According to PET-MAD-S 1.6+D3(BJ) (machine-learned potential), Al3InSb4 (R3m) has a conventional cell volume (hexagonal axes) of 727.6 Å³ and a number of atoms in the cell of 24. According to DFT (PBE), GaSc3O6 (R-3) has a unit-cell volume (hexagonal axes) of 689.7 Å³ and a number of formula units Z of 6. According to PET-MAD-S 1.6 (machine-learned potential), wurtzite CdS has a volume of the conventional unit cell (Z = 2) of 101.4 Å³. At the r2SCAN meta-GGA level, Mg11Y2Si (P4/nmm) shows a unit cell volume (28 atoms) of 649.0 Å³. According to vdW-DF-cx, ScOI (Pmmn) has a unit cell volume of 136.2 Å³ and a number of atoms in the cell of 6. According to r2SCANh, half-Heusler BiPdLa has a cell volume of 330.4 Å³ and a number of formula units Z of 4. According to r2SCAN meta-GGA, Zr3TeO8 (P21) has a cell volume (24 atoms) of 298.3 Å³. According to AM05, SrB2C2 (I4/mcm) has a volume of the conventional unit cell of 237.7 Å³ and a number of atoms in the cell of 20.